We ran r2SCAN+U+rVV10 on ReMnSbO$_7$ (space group P$\bar{3}$) and found that its maximum local magnetic moment is 4.20 μ_B, its magnetization is 0.00 T and its magnetic energy difference ΔE = E$_{other}$ − E$_{FM}$ (lowest-energy other order) is -5 meV per magnetic atom.